First-principles data

Compound	Symmetry	Theory	Result
hafnium scandium nickel silicide (HfScNi4Si4)	Cmmm	DFT (LDA)	unit cell volume (Z = 2) 260.7 Å³
Co2FeV3P6O24	P1	r²SCAN+U	unit cell volume 429.1 Å³; number of formula units Z 1
K2Li3Mn3O8	C2	r²SCAN+U	unit cell volume (32 atoms) 468.2 Å³
SrAl2Si2	P-3m1	DFT-r2SCAN	unit cell volume (5 atoms) 113.0 Å³; volume per atom 22.59 Å³